Calculated properties

When YbPdSn2 [Cmcm] is calculated with DFT (r2SCAN), the mean ε2 over 800–2500 nm (interband only, no Drude term) is 37.
We ran DFT (r2SCAN) on Mg5Pt6Ag [#71] and found that its mean ε2 over 800–2500 nm (interband only, no Drude term) is 17.
We ran DFT (r2SCAN) on Rh4ZnB3 [#47] and found that its mean ε2 over 800–2500 nm (interband only, no Drude term) is 27.
When ZrTi2C2 [R-3m] is calculated with DFT (r2SCAN), the mean ε2 over 800–2500 nm (interband only, no Drude term) is 26.
When Y2Pt2Sn [#65] is calculated with DFT (r2SCAN), the mean ε2 over 800–2500 nm (interband only, no Drude term) is 23.
We ran r2SCAN+rVV10 on InTi3S6 [#164] and found that its mean ε2 over 800–2500 nm (interband only, no Drude term) is 12.
We ran DFT (r2SCAN) on Ti6AlBi2 [#189] and found that its mean ε2 over 800–2500 nm (interband only, no Drude term) is 41.
We ran DFT (r2SCAN) on Ti3Ru2Zn [#123] and found that its mean ε2 over 800–2500 nm (interband only, no Drude term) is 32.
When Sc4GeN2S [#187] is calculated with DFT (r2SCAN), the mean ε2 over 800–2500 nm (interband only, no Drude term) is 22.
When Ti2Si3 [Fmmm] is calculated with DFT (r2SCAN), the mean ε2 over 800–2500 nm (interband only, no Drude term) is 39.
We ran DFT (r2SCAN) on Mn2NbAl [#123] and found that its mean ε2 over 800–2500 nm (interband only, no Drude term) is 30.
When CaY3Ag4 [P4/mmm] is calculated with DFT (r2SCAN), the mean ε2 over 800–2500 nm (interband only, no Drude term) is 24.
When Ca2IrB10 [Pbam] is calculated with DFT (r2SCAN), the mean ε2 over 800–2500 nm (interband only, no Drude term) is 8.7.
We ran DFT (r2SCAN) on Zr5Ru4Zn [P4/mmm] and found that its mean ε2 over 800–2500 nm (interband only, no Drude term) is 39.
When BaPdBi2 [Cmmm] is calculated with r2SCAN+rVV10, the mean ε2 over 800–2500 nm (interband only, no Drude term) is 31.
We ran DFT (r2SCAN) on NbWIr6 [P-6m2] and found that its mean ε2 over 800–2500 nm (interband only, no Drude term) is 29.
When Ag2Au5Zn5 [C2/m] is calculated with DFT (r2SCAN), the mean ε2 over 800–2500 nm (interband only, no Drude term) is 38.
We ran DFT (r2SCAN) on Y6GaAs2Se3 [#12] and found that its mean ε2 over 800–2500 nm (interband only, no Drude term) is 12.
When Ti2Co2Pt [#127] is calculated with DFT (r2SCAN), the mean ε2 over 800–2500 nm (interband only, no Drude term) is 44.
We ran DFT (r2SCAN) on ZrAuZn [P-62m] and found that its mean ε2 over 800–2500 nm (interband only, no Drude term) is 30.
When CaSc2Pd4Ge4 [Immm] is calculated with DFT (r2SCAN), the mean ε2 over 800–2500 nm (interband only, no Drude term) is 21.
When Y2RuSi2 [#127] is calculated with DFT (r2SCAN), the mean ε2 over 800–2500 nm (interband only, no Drude term) is 22.
When Zr2WRu5B2 [#127] is calculated with DFT (r2SCAN), the mean ε2 over 800–2500 nm (interband only, no Drude term) is 15.
When CaCu8Sb4 [I4/m] is calculated with DFT (r2SCAN), the mean ε2 over 800–2500 nm (interband only, no Drude term) is 24.